Hf2CrCo3 [R-3m] | r2SCAN | reflectance (450 nm) 58 % | reflectance (550 nm) 59 % | reflectance (633 nm) 61 % | reflectance (650 nm) 61 %
NaCa₂C₃H [P4/mbm] | r2SCAN | electrons per atom (filled shells, C 2p) 3.6 | band centre from the valence band top (filled shells, C 2p) -4.11 eV | electrons per atom (filled shells, H 1s) 1.6 | band centre from the valence band top (filled shells, H 1s) -3.97 eV
LaScZn10 [Pmmm] | r2SCAN | mean interband ε2 from 800 to 2500 nm 33
SrPt2ZnCd [I-4m2], on the lattice of SrPt2ZnIn | r2SCAN+SOC | density of states within about 0.2 eV of the Fermi level 0.383 states/eV per atom
Cd2Sn3O8 [C2/m] | r2SCAN | density 6.67 g/cm³ | energy above competing phases 41 meV/atom | cohesive energy 4.32 eV/atom
(101̄1) Mn₂MgAs₂ surface [P3̄m1] | r2SCAN | surface ionization energy 4.09 eV
NiPS₃ (nickel hexathiohypodiphosphate) [R3̄], at 600 K | r2SCAN+rVV10 | cubic forces at classical thermal displacements percent of harmonic 22 | four phonon percent of heat carrying phonons scattering 9 | tunnelling percent of conductivity 5
Tm₂SiO₅ (thulium monosilicate) [P2₁/c] | r2SCAN (remark: 4f levels left out) | energy above hull 16 meV/atom | density 7.68 g/cm³